Simulation summary

Formula, Theory, Remark, Result
"CdZnTe2(100) [zincblende (110)] deposited on HgCdTe2(100) [zincblende (110)], lattice match 3", r2SCAN+rVV10, -, work of separation W_sep 0.78 J/m^2; shortest cross-interface distance d_min 2.64 angstrom; dipole-induced energy shift at the interface 0.22 eV
W(110) on Al-ended Ti3AlC2(0001) (312 MAX structure), r2SCAN+rVV10, -, ideal work of separation 4.32 J/m^2; W_adh (upper limit 2 × metal surface energy) 4.32 J/m^2; contact angle (CA) 84 °; vertical distance across the interface 2.20 angstrom
Mo(110) on top of NbC(110) (rock salt type), r2SCAN+rVV10, -, ideal work of separation 4.84 J/m^2; W_adh (upper limit 2 × metal surface energy) 4.84 J/m^2; contact angle (CA) 64 °; vertical distance across the interface 1.48 angstrom
CoSi2(110) deposited on hexagonal MoTe2(0001), r2SCAN+rVV10, this method failed a lab check: work of separation, ideal work of separation 0.553 J/m^2